Q: What does r²SCAN give for Sr2BeP2 [Cmc2_1, No. 36]?
A: The unit-cell volume (20 atoms) is 495.9 Å³.

Task: estimate the GGA-PBEsol result for CoFe [Pm-3m, No. 221].
Answer: conventional cell volume 21.89 Å³ and number of formula units Z 1

Q: What does r²SCAN give for Ba2Au6SiGe [P4mm]?
A: The unit-cell volume is 231.8 Å³, the number of formula units Z is 1 and the volume per atom is 23.18 Å³.

Q: What does r²SCAN give for cubic inverse perovskite Sr3SiO?
A: The unit cell volume (Z = 1) is 128.2 Å³.